DFT results

We ran PBEsol on BaGa2Si2 (P-3m1) and found that its c-axis resistivity–mean free path product is 48.01 10⁻¹⁶ Ω m².
We ran r2SCAN with HSE06 band edges on CsK2Ho(PO4)2 (P-3m1) (remark: only lower bounds) and found that its p-type pinning level above the valence band edge is 0.22 eV and its n-type doping limit below the CBM is 1.84 eV.
We ran PET-OMat-S (machine-learned potential) on BaCuInSi2 (I-4m2) and found that its Hill-averaged shear modulus G_H is 20.96 GPa, its isotropic Young's modulus in the Voigt–Reuss–Hill (VRH) scheme is 56.49 GPa, its elastic modulus C11 is 81.59 GPa, its elastic modulus C12 is 49.86 GPa, its elastic modulus C13 is 48.95 GPa and its elastic modulus C33 is 100.9 GPa.
When BaSrLu2Se6 (Cm) is calculated with r2SCAN, the wavenumber of the lowest-lying optical phonon at the Brillouin zone centre (negative if imaginary) is 50.58 cm^-1, the relative permittivity ε_r (electronic contribution, averaged over directions) is 5.882 and the zero-frequency electronic refractive index (directional average) is 2.425.
When BaEr2Si3O10 (P21/m) is calculated with r2SCAN shifted to the HSE06 gap (remark: 4f levels left out), the direct absorption onset at α = 1 μm⁻¹ is 7.14 eV, the calculated absorption onset relative to the band gap is 0.50 eV, the direct absorption onset at α = 10 μm⁻¹ is 8.01 eV, the absorption coefficient at 589 nm from direct transitions is 0.00 per μm and the ideal solar cell efficiency for a 0.5 μm thick absorber with direct absorption only is 0.0 %.
We ran r2SCAN on MgZr5Zn3 (P63/mcm) and found that its average Mg Bader charge is 1.38 e, its average Zr Bader charge is 0.80 e and its average Zn Bader charge is -1.79 e.
When BaAuGa (P2_13) is calculated with r2SCAN, the DOS(E_F) (with SOC) is 0.23 per eV per atom.
We ran r2SCAN+rVV10 on Cs3YSc2Te6 (C2/m) and found that its minimum scandium–tellurium bond distance d_min is 2.97 Å, its minimum yttrium–tellurium bond distance d_min is 3.08 Å and its minimum cesium–tellurium bond distance d_min is 3.70 Å.